Computed values

PET-OMat-S (machine-learned potential) run on Mn2CoNi in I-4m2, (100) surface, 5.2 Å film finished: surface energy per unit area = 2.45 J m⁻²
DFT (LDA) run on BaTaRhO6 in P312, (11-20) surface, 7.9 Å film (remark: doubtful: it includes the strain energy of another functional's geometry) finished: surface energy per unit area = 0.90 J m⁻²
DFT (r2SCAN) run on MnCoAs in F-43m, no. 216, (111) surface plane finished: surface energy per unit area = 1.52 J m⁻²
DFT (r2SCAN) run on NaNi4Cd8 in I4/mmm, (111) surface, no spin finished: surface energy per unit area = 0.92 J m⁻²
DFT (r2SCAN) run on V₈MoCr₂ in C2/m, no. 12, (310) surface plane finished: surface energy per unit area = 2.80 J m⁻²
DFT (r2SCAN) run on A15 Nb₃Ga, (100) surface plane, top layer half a layer of Nb, then Nb₂Ga finished: surface energy per unit area = 2.16 J m⁻²
DFT (r2SCAN) run on Mn₁₄CoGe in Pm-3m, no. 221, (310) surface plane finished: surface energy per unit area = 1.61 J m⁻²
DFT (r2SCAN) run on Sc3InN2 in P63/mmc, (10-10) surface finished: surface energy per unit area = 1.31 J m⁻²
r2SCAN+rVV10 run on SrPdO₃ in Pnma, no. 62, (210) surface plane (remark: perhaps lowered by a distortion) finished: surface energy per unit area = 1.67 J m⁻²
DFT (r2SCAN) run on BaMn2Ge2 in I4/mmm, (001) surface finished: surface energy per unit area = 0.83 J m⁻²
DFT (r2SCAN) run on FeNiAl₅ in Cmcm, no. 63, (010) surface plane, no spin finished: surface energy per unit area = 1.69 J m⁻²
DFT (r2SCAN) run on NdPaC2 in I41/amd, (001) surface finished: surface energy per unit area = 1.08 J m⁻²
r2SCAN+rVV10 run on Ag(NH₃)Br in P2₁/m, no. 11, (001) surface plane, top layer H, then 2 H finished: surface energy per unit area = 0.17 J m⁻²
r2SCAN+rVV10 run on Rb₂SnTe₄ in Pnma, no. 62, (101) surface plane finished: surface energy per unit area = 0.25 J m⁻²
DFT (r2SCAN) run on Sc₂TeSe₂ in C2/m, no. 12, (10-1) surface plane finished: surface energy per unit area = 0.43 J m⁻²
DFT (r2SCAN) run on AgCuSiTe₃ in Cc, no. 9, (010) surface plane finished: surface energy per unit area = 0.32 J m⁻²